Q: What does DFT-r2SCAN give for Ti$_2$CuIn (space group No. 139) (element: Ti)?
A: The mean screening shift of the Ti 2p3/2 core level is -0.11 eV.